Calculated properties

At the DFT-PBEsol level, tetragonal Fe2Mo3 (space group #123) shows a volume of the unit cell (10 atoms) of 135.5 Å³.

At the HISS level, monoclinic Br2ClI3Rb2Zr (space group #8) shows a volume of the unit cell (18 atoms) of 717.5 Å³.